First-principles data

Crystal	Symmetry	Method	Result
LaMg4Zn	P-62m	r2SCAN	elastic constant C11 64.3 GPa; elastic constant C12 32.2 GPa; elastic constant C13 30.3 GPa; elastic constant C33 82.2 GPa; elastic constant C44 42.2 GPa
mercury cadmium beryllium selenide HgCdBe3Se5	C2221, orthorhombic	r2SCAN	computed smallest direct band-gap energy Eg,dir 2.01 eV